## monoclinic La$_2$MnVO$_6$ in P2$_1$/c, no. 14
r2SCAN+U results
phonon cutoff frequency: 633 1/cm
frequency of the highest longitudinal optical (LO) mode at the Γ point: 620 1/cm
phonon band center: 296 1/cm
first-moment Debye temperature: 567 K
widest gap in the phonon density of states: 0 1/cm
zero-point energy correction: 55.0 meV per atom

## monoclinic MnRh$_2$Te$_2$Se$_2$ in C2/m, no. 12
DFT (r2SCAN) results
remark: may be too low, without LO-TO splitting
phonon cutoff frequency: 220 1/cm

## Sr4Y2Cu4Fe2O15 in Fmmm
r2SCAN+U results
remark: has imaginary modes; may be too low, without LO-TO splitting
phonon cutoff frequency: 762 1/cm

## rhombohedral ZnInAsTe in R3m, no. 160
r2SCAN+rVV10 results
phonon cutoff frequency: 243 1/cm
frequency of the highest longitudinal optical (LO) mode at the Γ point: 243 1/cm
phonon band center: 138 1/cm
first-moment Debye temperature: 264 K
widest gap in the phonon density of states: 18 1/cm
zero-point energy correction: 25.6 meV per atom

## trigonal GaSiTe$_3$ in P$\bar{3}$1m, no. 162
r2SCAN+rVV10 results
phonon cutoff frequency: 489 1/cm
phonon band center: 148 1/cm
first-moment Debye temperature: 283 K
widest gap in the phonon density of states: 116 1/cm
zero-point energy correction: 27.5 meV per atom
gravimetric heat capacity at constant volume (298 K): 0.244 J g⁻¹ K⁻¹

## SrCaGaGeN in P21/m
DFT (r2SCAN) results
remark: may be too low, without LO-TO splitting
phonon cutoff frequency: 669 1/cm

## rhombohedral RhSb$_3$S$_8$ in R$\bar{3}$m, no. 166
r2SCAN+rVV10 results
phonon cutoff frequency: 351 1/cm
phonon band center: 198 1/cm
first-moment Debye temperature: 379 K
widest gap in the phonon density of states: 0 1/cm
zero-point energy correction: 36.8 meV per atom
gravimetric heat capacity at constant volume (298 K): 0.379 J g⁻¹ K⁻¹

## rhombohedral Ba$_3$La$_4$O$_9$ in R3, no. 146
DFT (r2SCAN) results
phonon cutoff frequency: 596 1/cm
phonon band center: 213 1/cm
first-moment Debye temperature: 408 K
widest gap in the phonon density of states: 11 1/cm
zero-point energy correction: 39.6 meV per atom
gravimetric heat capacity at constant volume (298 K): 0.321 J g⁻¹ K⁻¹

## monoclinic Ca$_2$AlMoO$_6$ in P2$_1$/c, no. 14
r2SCAN+U results
phonon cutoff frequency: 826 1/cm
phonon band center: 371 1/cm
first-moment Debye temperature: 712 K
widest gap in the phonon density of states: 58 1/cm
zero-point energy correction: 69.0 meV per atom
gravimetric heat capacity at constant volume (298 K): 0.631 J g⁻¹ K⁻¹

## Sc2TiO5 in Pnma
DFT (r2SCAN) results
phonon cutoff frequency: 911 1/cm
frequency of the highest longitudinal optical (LO) mode at the Γ point: 888 1/cm
phonon band center: 373 1/cm
first-moment Debye temperature: 716 K
widest gap in the phonon density of states: 0 1/cm
zero-point energy correction: 69.4 meV per atom

## monoclinic BaIrO3 in C2/m
DFT (r2SCAN) results
remark: has imaginary modes; may be too low, without LO-TO splitting
phonon cutoff frequency: 647 1/cm

## cubic Cd$_3$BeTe$_4$ in P$\bar{4}$3m, no. 215
r2SCAN+rVV10 results
phonon cutoff frequency: 406 1/cm
frequency of the highest longitudinal optical (LO) mode at the Γ point: 406 1/cm
phonon band center: 139 1/cm
first-moment Debye temperature: 267 K
widest gap in the phonon density of states: 213 1/cm
zero-point energy correction: 25.9 meV per atom

## trigonal CaAl$_2$Ge$_2$O$_8$ in P$\bar{3}$, no. 147
DFT (r2SCAN) results
phonon cutoff frequency: 1152 1/cm
frequency of the highest longitudinal optical (LO) mode at the Γ point: 1152 1/cm
phonon band center: 435 1/cm
first-moment Debye temperature: 835 K
widest gap in the phonon density of states: 145 1/cm
zero-point energy correction: 80.9 meV per atom

## triclinic Cd(CH$_4$N$_2$S)$_2$(SCN)$_2$·2H$_2$O in P$\bar{1}$, no. 2
r2SCAN+rVV10 results
phonon cutoff frequency: 3583 1/cm
frequency of the highest longitudinal optical (LO) mode at the Γ point: 3571 1/cm
phonon band center: 1000 1/cm
first-moment Debye temperature: 1918 K
widest gap in the phonon density of states: 1232 1/cm
zero-point energy correction: 185.9 meV per atom

## CsPr(SO4)2 in Pnna
DFT (r2SCAN) results
phonon cutoff frequency: 1211 1/cm
frequency of the highest longitudinal optical (LO) mode at the Γ point: 1211 1/cm
phonon band center: 466 1/cm
first-moment Debye temperature: 894 K
widest gap in the phonon density of states: 326 1/cm
zero-point energy correction: 86.7 meV per atom

## monoclinic MnSbSe$_4$ in P2/m, no. 10
r2SCAN+rVV10 results
phonon cutoff frequency: 271 1/cm
phonon band center: 143 1/cm
first-moment Debye temperature: 275 K
widest gap in the phonon density of states: 0 1/cm
zero-point energy correction: 26.6 meV per atom
gravimetric heat capacity at constant volume (298 K): 0.290 J g⁻¹ K⁻¹

## orthorhombic BiO(IO$_3$) in Pca2$_1$, no. 29
r2SCAN+rVV10 results
phonon cutoff frequency: 784 1/cm
phonon band center: 304 1/cm
first-moment Debye temperature: 584 K
widest gap in the phonon density of states: 100 1/cm
zero-point energy correction: 56.6 meV per atom
gravimetric heat capacity at constant volume (298 K): 0.302 J g⁻¹ K⁻¹

## tetragonal Ba$_4$Hf$_3$O$_{10}$ in I4/mmm, no. 139
DFT (r2SCAN) results
phonon cutoff frequency: 805 1/cm
phonon band center: 269 1/cm
first-moment Debye temperature: 517 K
widest gap in the phonon density of states: 27 1/cm
zero-point energy correction: 50.1 meV per atom
gravimetric heat capacity at constant volume (298 K): 0.287 J g⁻¹ K⁻¹

## rhombohedral Ag$_6$ZrF$_{12}$ in R$\bar{3}$, no. 148
DFT (r2SCAN) results
remark: may be too low, without LO-TO splitting
phonon cutoff frequency: 579 1/cm

## monoclinic SrGeRuO$_5$ in C2/c, no. 15
DFT (r2SCAN) results
phonon cutoff frequency: 837 1/cm
phonon band center: 369 1/cm
first-moment Debye temperature: 708 K
widest gap in the phonon density of states: 97 1/cm
zero-point energy correction: 68.6 meV per atom
gravimetric heat capacity at constant volume (298 K): 0.441 J g⁻¹ K⁻¹

## LaIrO3 in Pnma
DFT (r2SCAN) results
phonon cutoff frequency: 627 1/cm
phonon band center: 309 1/cm
first-moment Debye temperature: 594 K
widest gap in the phonon density of states: 24 1/cm
zero-point energy correction: 57.5 meV per atom
gravimetric heat capacity at constant volume (298 K): 0.266 J g⁻¹ K⁻¹

## triclinic Gd$_3$NCl$_6$ in P$\bar{1}$, no. 2
DFT (r2SCAN) results
phonon cutoff frequency: 573 1/cm
phonon band center: 180 1/cm
first-moment Debye temperature: 346 K
widest gap in the phonon density of states: 140 1/cm
zero-point energy correction: 33.6 meV per atom
gravimetric heat capacity at constant volume (298 K): 0.329 J g⁻¹ K⁻¹

## TiCr5Ga2 in P-4m2
DFT (r2SCAN) results
phonon cutoff frequency: 295 1/cm
phonon band center: 190 1/cm
first-moment Debye temperature: 365 K
widest gap in the phonon density of states: 0 1/cm
zero-point energy correction: 35.3 meV per atom
gravimetric heat capacity at constant volume (298 K): 0.414 J g⁻¹ K⁻¹

## FeC4O4·2H2O in R-3
r2SCAN+U+rVV10 results
phonon cutoff frequency: 3428 1/cm
frequency of the highest longitudinal optical (LO) mode at the Γ point: 3428 1/cm
phonon band center: 887 1/cm
first-moment Debye temperature: 1701 K
widest gap in the phonon density of states: 1514 1/cm
zero-point energy correction: 165.0 meV per atom